Calculated properties

Ba2In2O5 in Ima2
functional: derived from r2SCAN and from the RPA on formation and cohesion (on r2SCAN's orbitals)
disagreement between the RPA's formation energy and the functional's: 0.033 eV per atom